First-principles data

Compound  Space group  Functional  Exfoliation energy [meV/Å²]
LiMgCl₃  P-31m, #162  r2SCAN+rVV10  14.0
MnOBr  Pmmn  r2SCAN+rVV10  17.4